Simulation summary

KSn$_2$(AsO$_4$)$_3$ (space group R$\bar{3}$c)
functional: DFT (r2SCAN)
gap slope with pressure: 101 meV/GPa
calculated gap slope with log volume: -11.0 eV
calculated least direct gap slope with log volume: -11.0 eV
hydrostatic bulk modulus: 109 GPa

Mn(SO4)2 (space group R3)
functional: r2SCAN+U
gap slope with pressure: 107 meV/GPa
calculated gap slope with log volume: -5.36 eV
calculated least direct gap slope with log volume: -5.14 eV
log moment slope with log volume: 0.95
hydrostatic bulk modulus: 50.1 GPa

neodymium disulfide (space group P2$_1$/c)
functional: DFT (r2SCAN)
remark: 4f levels left out
gap slope with pressure: -49.7 meV/GPa
calculated gap slope with log volume: 3.95 eV
calculated least direct gap slope with log volume: 3.47 eV
hydrostatic bulk modulus: 79.6 GPa

CsRb$_2$K(TeO$_3$)$_2$ (space group P321)
functional: DFT (r2SCAN)
gap slope with pressure: -20.8 meV/GPa
calculated gap slope with log volume: 0.47 eV
calculated least direct gap slope with log volume: 0.41 eV
hydrostatic bulk modulus: 22.7 GPa